{"compound": "BaZnBi2", "space_group": "I4/mmm", "method": "r2SCAN+rVV10", "unit-cell volume [Å³]": 505.6, "number of formula units Z": 4}
{"compound": "trigonal Sr10AgO26P6", "space_group": "P-3, No. 147", "method": "DFT (r2SCAN)", "unit-cell volume [Å³]": 611.5, "number of atoms in the cell": 43, "volume per atom [Å³]": 14.22}
{"compound": "monoclinic TiZrSe4", "space_group": "P2/m, No. 10", "method": "rev-vdW-DF2", "unit-cell volume (6 atoms) [Å³]": 140.0, "volume per atom [Å³]": 23.34}
{"compound": "orthorhombic CdAg2SiS4", "space_group": "Pmn21, No. 31", "method": "hybrid DFT (HSE06)", "unit-cell volume (Z = 2) [Å³]": 360.2}